DFT results

SevenNet-l3i5 (machine-learned potential) predicts that wurtzite magnesia has a volume of the conventional unit cell (Z = 2) of 48.84 Å³.
PBEsol gives PbAg₂SnS₄ (space group I222, No. 23) (remark: doubtful: it relaxed to a cell whose proportions differ from the given one's by over 8%) a unit cell volume of 363.4 Å³ and a number of formula units Z of 2.
HSE06 predicts that Ba4BiNSe (space group I4mm) has a unit cell volume (14 atoms) of 505.1 Å³.
r2SCAN+rVV10 gives SrPb₂MgNb₂O₉ (space group P3̄m1, No. 164) a unit cell volume of 193.3 Å³ and a number of formula units Z of 1.
r2SCAN predicts that Fe₃CoNi₆ (space group P2₁/m, No. 11) has a unit-cell volume (20 atoms) of 218.6 Å³ and a volume per atom of 10.93 Å³.
r2SCAN gives Cr₂Ni₃B₆ (space group Amm2, No. 38) a cell volume V (22 atoms) of 172.9 Å³ and a volume per atom of 7.860 Å³.
HSE06 gives ZrTi₃N₂S₂ (space group P3m1, No. 156) a unit cell volume (8 atoms) of 101.0 Å³.
r2SCAN gives Ba₂SbTaO₆ (space group P4/mmm, No. 123) a volume of the conventional unit cell (10 atoms) of 150.8 Å³.